First-principles data

compound, space group, theory, result
YScO2, "R-3m, rhombohedral", DFT-r2SCAN, "unit cell volume (hexagonal axes, 12 atoms) 149.8 Å³"
Rb2Li2TiSe4, P42/mcm, r²SCAN+rVV10, cell volume V 499.0 Å³; number of atoms in the cell 18
Zr4C2TeSe, "P-6m2, hexagonal", DFT-PBEsol, unit cell volume 134.3 Å³; number of formula units Z 1
ZrNiCu4, "F-43m, cubic", DFT-r2SCAN, volume of the conventional unit cell 311.0 Å³; number of formula units Z 4
SrHfPt2, "P4/mmm, tetragonal", DFT-r2SCAN, cell volume V (4 atoms) 85.59 Å³
In2GaAlN4, "P3m1, trigonal", PET-MAD-S 1.6 (machine-learned potential), volume of the conventional unit cell 105.4 Å³; number of formula units Z 1
Sn2GeSi2, R-3m, DFT (LDA), unit cell volume (hexagonal axes) 748.0 Å³; number of atoms in the cell 30
Co2TiSi2, "I4/mmm, tetragonal", DFT-PBEsol, cell volume V 124.7 Å³; number of atoms in the cell 10; volume per atom 12.47 Å³